r2SCAN meta-GGA run on titanium chromium cobalt germanide (Ti₄CrCo₁₀Ge₅) [R3̄m, #166] finished: saturation magnetisation μ_0M_s = 0.58 T, spin polarization P at the Fermi energy = 100 %
r2SCAN meta-GGA run on Cu₃RuCl₂F₆ [C2/m, #12] finished: saturation magnetisation μ_0M_s = 0.20 T, spin polarization P at the Fermi energy = -100 %